Ga$_2$Se$_2$S in I4$_1$md, #109, 600 K
functional: r²SCAN+rVV10
size of cubic forces relative to harmonic forces in per cent for classical thermal motion: 26
percentage contribution of four-phonon processes to the scattering of heat-carrying phonons: 36
wave-like tunneling share of κ$_L$ in percent: 15

NiPd$_3$Si$_4$ in P2$_1$/m, #11
functional: r²SCAN
λ × mean-squared phonon energy: 188 meV²
Allen-Dynes logarithmic average frequency ω$_{ln}$ calculated with the r2SCAN functional: 18.0 meV

MgSb2 in I4122, temperature: 300
functional: Boltzmann equation in r²SCAN+rVV10
BTE-calculated mean phonon thermal conductivity κ$_{ph}$ at room temperature using the r²SCAN functional: 3.48 W/(m·K)
smallest eigenvalue of the κ$_L$ tensor at room temperature (r2SCAN-BTE): 3.10 W/(m·K)
ratio of largest to smallest principal lattice thermal conductivity at room temperature from the phonon Boltzmann equation at the r²SCAN level: 1.37
average relative linewidth ⟨Γ/ω⟩ at room temperature from the r2SCAN phonon Boltzmann equation: 1.10 %
fractional contribution of intermode tunnelling to κ$_{ph}$ at room temperature from the phonon Boltzmann equation in r2SCAN: 1.00 %

RhPtBe$_2$ in Fm$\bar{3}$m, #225
functional: r²SCAN
cell volume per atom: 11 Å3/atom

Ba$_2$Ca$_2$BiSbO in I4mm, #107
functional: r²SCAN+rVV10
effective mass of conduction electrons within the a–b plane: 0.14 m_e
effective electron mass in the c direction: 1.2 m_e

VNi$_7$As$_2$ in I4/mmm, #139
functional: r²SCAN
V 3d partial density of states at the Fermi level per eV per V atom: 1.40
Ni 3d partial density of states at the Fermi level per eV per Ni atom: 0.51
As 4s partial density of states at the Fermi level per eV per As atom: 0.037
As 4p partial density of states at the Fermi level per eV per As atom: 0.36

Cr$_5$B$_3$(112) (I4/mcm) on a TiC(100) (Fm$\bar{3}$m) substrate
functional: r²SCAN+rVV10
interfacial work of separation: 3.94 J/m^2
minimum interfacial distance: 1.63 Å
work function of Cr$_5$B$_3$ minus that of TiC: 0.419 eV

BaNiRhP2 in I-4m2
functional: MACE-MPA-0 (machine-learned potential)
minimum optical phonon frequency ω$_{min}$ at the Γ point (imaginary modes negative): 68.86 cm⁻¹

Zr$_2$Ni$_2$Ge in C2/c, #15
functional: r²SCAN
interband imaginary permittivity ε″ at 3 eV: 14
interband imaginary permittivity ε″ at 5 eV: 11

HfZrO$_4$ in Pc, #7, ($\mathrm{La_{Hf}}$ + $\mathrm{Sr_{Hf}}$) complex, chemically ordered alloy
functional: PBE0
remark: the host may rearrange around La_Hf–Sr_Hf(+1)
(+1/0) defect level above the top of the valence band: 1.04 eV

KTlBiH in P3m1
functional: PBEsol
remark: without LO-TO splitting
highest phonon wavenumber at q = 0 (without LO–TO splitting): 1238 cm⁻¹

FePt(101) (P4/mmm) on a Ti$_2$GaC(0001) (P6$_3$/mmc) substrate
functional: r²SCAN+rVV10
interfacial work of separation: 5.02 J/m^2
minimum interfacial distance: 2.56 Å

Ta$_4$Mo$_3$ in P6/mmm, #191
functional: SevenNet-l3i5 (machine-learned potential)
remark: without LO-TO splitting
highest phonon wavenumber at q = 0 (without LO–TO splitting): 267 cm⁻¹

Ca$_2$Ag$_3$Zn$_4$Al in P$\bar{4}$m2, #115
functional: r²SCAN
lightness (L*): 91
a* value: 1
CIELAB yellow-blue coordinate b*: 7
chroma (C*$_{ab}$): 7

Cs$_2$Rb$_3$IO$_6$ in C2/m, #12
functional: r²SCAN
mean net atomic charge of Cs from Bader analysis: 0.83 e
mean net atomic charge of Rb from Bader analysis: 0.84 e
mean net atomic charge of I from Bader analysis: 3.51 e
mean net atomic charge of O from Bader analysis: -1.28 e

Hf$_3$Pd/a-ZrO$_2$ interface
functional: r²SCAN with HSE06 band edges
remark: a learned potential made the glass; doubtful
hole injection barrier: 4.187 eV

BeZn$_2$S$_3$ in P3m1, #156
functional: r²SCAN
reciprocal of the direction-averaged inverse hole effective mass: 0.463 m_e

Sr$_2$Rh$_3$Ir(01$\bar{1}$2) slab in R$\bar{3}$m, #166, top layer a half layer of RhIr, then Sr
functional: r²SCAN
work function: 3.3 eV

EuBi$_3$O$_4$Cl$_4$ in Pmm2, #25
functional: r²SCAN+rVV10
electron occupation of the 5d subshell per europium atom: 1.2
centroid of the occupied Eu 5d PDOS (E$_{VBM}$ = 0): -2.70 eV
electron occupation of the 4f subshell per europium atom: 6.2
centroid of the occupied Eu 4f PDOS (E$_{VBM}$ = 0): -1.19 eV
electron occupation of the 6s subshell per bismuth atom: 1.8
centroid of the occupied Bi 6s PDOS (E$_{VBM}$ = 0): -8.06 eV

Am$_6$ReO$_{12}$ in R$\bar{3}$, #148
functional: r²SCAN
average Bader volume per Am atom: 17.5 Å3
average Bader volume per Re atom: 10.6 Å3
average Bader volume per O atom: 13.4 Å3

Li$_3$VO$_4$ in P2/c, #13, uniaxial strain ε = -2% along [010]
functional: PBEsol
average electron effective mass: 3.21 m_e

Zr$_2$Fe$_2$Al in Immm, #71, uniaxial strain ε = +3% along [100]
functional: PBEsol
computed energy band gap: 0.0 eV

BaGa4Al3 in P4/mmm
functional: r²SCAN
lightness (L*): 85
a* value: -1
CIELAB yellow-blue coordinate b*: 0.00
chroma (C*$_{ab}$): 1

CuInSnSe$_4$ in I$\bar{4}$, #82, 600 K
functional: r²SCAN+rVV10
wavenumber below which modes carry 50% of the heat in a polycrystal with 100 nm grains: 36 cm⁻¹
wavenumber below which modes carry 90% of the heat in a polycrystal with 100 nm grains: 61 cm⁻¹

Ni$_6$SnAs in P4/mmm, #123
functional: r²SCAN
Ni 3d partial density of states at the Fermi level per eV per Ni atom: 0.54
Sn 5s partial density of states at the Fermi level per eV per Sn atom: 0.007
Sn 5p partial density of states at the Fermi level per eV per Sn atom: 0.22
As 4s partial density of states at the Fermi level per eV per As atom: 0.013
As 4p partial density of states at the Fermi level per eV per As atom: 0.42

TaMoCN in P$\bar{3}$m1, #164
functional: WC
formation energy: -0.5 eV per atom

Ta$_8$MnMo in P$\bar{1}$, #2, under an applied pressure of 5 GPa
functional: MACE-MPA-0 (machine-learned potential)
minimum optical phonon frequency ω$_{min}$ at the Γ point (imaginary modes negative): 102.9 cm⁻¹

Hf2Ge in I4/mcm
functional: WC
DOS within ~0.2 eV of E$_F$: 0.409 states/eV per atom

SrNi$_3$Zn$_2$ in P6/mmm, #191
functional: r²SCAN
rigidity modulus: 53.6 GPa
modulus of elasticity: 137 GPa
ν: 0.28
D$_{calc}$: 7.12 g cm⁻³
bulk modulus −V(∂P/∂V): 104 GPa
A$_U$: 0.09

Nb$_3$Pd$_2$Cu in P4/mmm, #123
functional: r²SCAN
V$_{zz}$(Pd): -0.93 ×10²¹ V/m²
Pd-site field-gradient asymmetry parameter: 0.00
Pd quadrupolar coupling magnitude: 14.8 MHz
maximum palladium nuclear quadrupole resonance (NQR) frequency: 4.44 MHz
V$_{zz}$(Cu): -2.65 ×10²¹ V/m²
Cu-site field-gradient asymmetry parameter: 0.00

Ba2CrRuO6 in P63mc
functional: r²SCAN
formation energy: -2.4 eV per atom

Ti$_2$PdPtCu$_2$In$_2$ in P$\bar{4}$m2, #115
functional: r²SCAN
spectral reflectance R(λ) at 450 nm: 42 %
spectral reflectance R(λ) at 550 nm: 42 %
spectral reflectance R(λ) at 633 nm: 44 %
spectral reflectance R(λ) at 650 nm: 45 %